Computed values

r2SCAN+rVV10 run on Sr2Se3 [C2/c] finished: mean Bader charge (Sr) = 1.50 e, mean Bader charge (Se) = -1.00 e
r2SCAN+rVV10 run on Y4SbTe3 [Cmmm] finished: mean Bader charge (Y) = 1.66 e, mean Bader charge (Sb) = -1.95 e, mean Bader charge (Te) = -1.56 e
r2SCAN run on Mg2PdSi [R3m] finished: mean Bader charge (Mg) = 1.53 e, mean Bader charge (Pd) = -1.94 e, mean Bader charge (Si) = -1.13 e
r2SCAN run on MgPt4Zn8 [I4/mmm] finished: mean Bader charge (Mg) = 1.61 e, mean Bader charge (Pt) = -1.08 e, mean Bader charge (Zn) = 0.34 e